Computed values

## YBiO3 (space group C2/c)
r²SCAN results
highest polar LO phonon frequency: 614 cm^-1

## olivine-type CaCoGeO4
r2SCAN+U and HSE06 results
highest polar LO phonon frequency: 813 cm^-1